Calculated properties

When VAu₅O₄ [I-4, no. 82] is calculated with r2SCAN+U, the magnetic moment per formula unit is 0.00 μB. We ran DFT-PBEsol on CoFeGeSi [P2₁, no. 4] and found that its net moment is 1.09 μB/formula unit. We ran DFT-PBE on Fe₆As₂P [P-6, no. 174] (remark: another spin order may be lower) and found that its magnetic moment is 9.13 μB per formula unit. We ran PBEsol+SOC on Fe5Li [P4/mmm] (remark: another spin order may be lower) and found that its total spin moment is 12.37 μB/formula unit.